With DFT (PBEsol), we obtain for tetragonal Mn4PdCo2 (I4mm) (remark: not the ground state; doubtful) a conventional cell volume (14 atoms) of 153.4 Å³.
Calculations on tetragonal AlZrAu2 (P4/mmm) with r2SCAN meta-GGA yield a conventional cell volume (Z = 1) of 70.67 Å³ and a volume per atom of 17.67 Å³.